- AgRhO2 (space group P63/mmc): DFT-r2SCAN mean Bader charge on silver atoms 0.51 e, mean Bader charge on rhodium atoms 1.38 e, mean Bader charge on oxygen atoms -0.94 e
- orthorhombic Au6KRb5 (space group Immm): DFT-r2SCAN mean Bader charge on rubidium atoms 0.78 e, mean Bader charge on potassium atoms 0.79 e, mean Bader charge on gold atoms -0.78 e
- Au4Zn2Ga (space group Cmcm): DFT-r2SCAN mean Bader charge on gold atoms -0.50 e, mean Bader charge on zinc atoms 0.64 e, mean Bader charge on gallium atoms 0.70 e
- cubic ScRbFr2Cl6 (space group Fm-3m): r2SCAN+rVV10 mean Bader charge on francium atoms 0.90 e, mean Bader charge on rubidium atoms 0.85 e, mean Bader charge on scandium atoms 2.02 e, mean Bader charge on chlorine atoms -0.78 e
- triclinic Tc12NaBr25 (space group P-1): r2SCAN+rVV10 mean Bader charge on sodium atoms 0.89 e, mean Bader charge on technetium atoms 0.75 e, mean Bader charge on bromine atoms -0.40 e
- elpasolite GdKCs2Cl6: r2SCAN+rVV10 mean Bader charge on cesium atoms 0.90 e, mean Bader charge on potassium atoms 0.84 e, mean Bader charge on gadolinium atoms 2.09 e, mean Bader charge on chlorine atoms -0.79 e
- monoclinic AlPdY (space group P21/m): DFT-r2SCAN mean Bader charge on yttrium atoms 1.64 e, mean Bader charge on palladium atoms -2.53 e, mean Bader charge on aluminum atoms 0.88 e
- orthorhombic LiKO (space group Cmce): DFT-r2SCAN mean Bader charge on potassium atoms 0.77 e, mean Bader charge on lithium atoms 0.86 e, mean Bader charge on oxygen atoms -1.63 e
- rhombohedral BiBa4O6 (space group R-3c): DFT-r2SCAN mean Bader charge on barium atoms 1.53 e, mean Bader charge on bismuth atoms 1.96 e, mean Bader charge on oxygen atoms -1.35 e
- monoclinic Ga2PdLa2 (space group C2/m): DFT-r2SCAN mean Bader charge on lanthanum atoms 1.41 e, mean Bader charge on palladium atoms -1.14 e, mean Bader charge on gallium atoms -0.84 e
- orthorhombic Al6PtCo5 (space group Cmmm): DFT-r2SCAN mean Bader charge on cobalt atoms -1.80 e, mean Bader charge on platinum atoms -3.05 e, mean Bader charge on aluminum atoms 2.01 e
- monoclinic BiSn2Y6Te3 (space group C2/m): r2SCAN+rVV10 mean Bader charge on yttrium atoms 1.69 e, mean Bader charge on tin atoms -2.01 e, mean Bader charge on bismuth atoms -1.74 e, mean Bader charge on tellurium atoms -1.46 e
- tetragonal Ga3IrRh2 (space group P4/mmm): DFT-r2SCAN mean Bader charge on rhodium atoms -0.65 e, mean Bader charge on iridium atoms -0.91 e, mean Bader charge on gallium atoms 0.73 e
- orthorhombic Zn5Au4Sc2 (space group Fmmm): DFT-r2SCAN mean Bader charge on scandium atoms 1.66 e, mean Bader charge on gold atoms -1.01 e, mean Bader charge on zinc atoms 0.15 e
- orthorhombic PaMnPb2S5 (space group Cmc21): DFT-r2SCAN mean Bader charge on lead atoms 1.11 e, mean Bader charge on manganese atoms 1.20 e, mean Bader charge on protactinium atoms 2.22 e, mean Bader charge on sulfur atoms -1.13 e
- Rb2KBP2 (space group C2/c): r2SCAN+rVV10 mean Bader charge on rubidium atoms 0.76 e, mean Bader charge on potassium atoms 0.80 e, mean Bader charge on boron atoms -1.15 e, mean Bader charge on phosphorus atoms -0.59 e